Computed values

Crystal & Symmetry & Functional & Result \\
\hline
monoclinic Mg$_4$AsPN$_6$ & Cm, no. 8 & MS-B86bl & unit cell volume 280.1 Å³; number of formula units Z 2 \\
Tl3CuTe2Se6 & C2/m & r2SCAN+rVV10 & cell volume V (24 atoms) 627.6 Å³ \\